DFT results

At the r2SCAN, on the structure from HSEsol, of the electrons alone, at long wavelengths level, Rb4LiSn8TeBr3Cl16 (space group P1, No. 1) shows a n (r²SCAN) of 1.986 and an optical birefringence from the r2SCAN functional of 0.368.